First-principles data

At the r²SCAN+rVV10 level, SrLaAgSe3 (space group #11) shows an electron density of states mass of 1.1 m_e, an effective density of conduction states at 300 K of 3.1e+19 per cm³, a distance to the next conduction band of 0.17 eV, a hole mass of 0.70 m_e, a hole density of states mass of 1.1 m_e and an effective density of valence states at 300 K of 2.7e+19 per cm³.

According to PBEsol+DMFT, Heusler MnCo2Si (space group #225) (+4.5% biaxial strain in the (110) plane) has a largest lasting moment of a d shell in the paramagnet of 3.394 μB and a largest instantaneous moment of a d shell of 3.578 μB.